We ran r²SCAN+rVV10 on Ag (001) in contact with Ta3N5 (110) (remark: this method failed its lab check) and found that its work of separation is 1.07 J/m², its work of adhesion (at most twice the metal's surface energy) is 1.07 J/m² and its contact angle is 100 degrees.

We ran r²SCAN+rVV10 on the PtGe (101) [Pnma]/Ge2Sb2Te5 (0001) [P-3m1] interface (remark: this method failed a lab check: work of separation) and found that its work of separation is 0.92 J/m².

We ran r²SCAN+rVV10 on I-42d CuGaTe2(110) on Cmc21 BaMgF4(010) and found that its work of separation is 0.382 J/m², its shortest distance across is 2.12 Å and its interface dipole is 0.764 eV.

We ran r²SCAN+rVV10 on the CsBr (110) [Pm-3m]/Tl2O (0001) [R-3m] interface and found that its work of separation is 0.259 J/m², its shortest distance across is 3.84 Å and its interface dipole is -0.558 eV.

When the GeTe (11-20) [R3m]/PtAs2 (110) [Pa-3] interface is calculated with r²SCAN+rVV10, the work of separation is 1.53 J/m², the shortest distance across is 2.49 Å and the interface dipole is 0.0142 eV.

When the TiSi2 (021) [Cmcm]/YAg (110) [Pm-3m] interface is calculated with r²SCAN+rVV10, the work of separation is 2.91 J/m², the shortest distance across is 2.57 Å and the contact potential is 1.55 eV.

When I41/a BaWO4(112) on I-4 Cu2ZnSnS4(001), fit 3 is calculated with r²SCAN+rVV10, the work of separation is 0.778 J/m², the shortest distance across is 2.05 Å and the interface dipole is -0.881 eV.

We ran r²SCAN+rVV10 on the Pd2B (010) [Pnnm]/Cu (100) [Fm-3m] interface and found that its work of separation is 2.63 J/m², its shortest distance across is 2.17 Å and its contact potential is 0.0726 eV.

When the RbLaS2 (0001) [R-3m]/CaWO4 (112) [I41/a] interface is calculated with r²SCAN+rVV10, the work of separation is 0.211 J/m², the shortest distance across is 2.71 Å and the interface dipole is -0.888 eV.

When the PtTe (0001) [R-3m]/ZrO2 (001) [P42/nmc] interface is calculated with r²SCAN+rVV10 (remark: this method failed a lab check: work of separation), the work of separation is 0.41 J/m².

When the MoP (0001) [P-6m2]/Ba3MgNb2O9 (0001) [P-3m1] interface is calculated with r²SCAN+rVV10 (remark: this method failed a lab check: work of separation), the work of separation is 1.52 J/m².

We ran r²SCAN+rVV10 on the MgAl2O4 (111) [Fd-3m]/WS2 (0001) [P63/mmc] interface and found that its work of separation is 0.83 J/m², its shortest distance across is 2.33 Å and its interface dipole is -0.67 eV.

When Fm-3m Ar(111) on Fm-3m Mg2Sn(111) is calculated with r²SCAN+rVV10, the work of separation is 0.123 J/m², the shortest distance across is 3.35 Å and the interface dipole is -0.268 eV.

When the YP (100) [Fm-3m]/BaSnO3 (100) [Pm-3m] interface, coincidence cell 2 is calculated with r²SCAN+rVV10 (remark: this method failed a lab check: work of separation), the work of separation is 1.34 J/m².

When the WC (10-11) [P-6m2]/AgSbF6 (110) [Ia-3] interface is calculated with r²SCAN+rVV10 (remark: this method failed a lab check: work of separation), the work of separation is 2.89 J/m².

We ran r²SCAN+rVV10 on the MgAu (110) [Pm-3m]/SrRuO3 (100) [Pnma] interface and found that its work of separation is 2.10 J/m², its shortest distance across is 1.89 Å and its contact potential is -0.78 eV.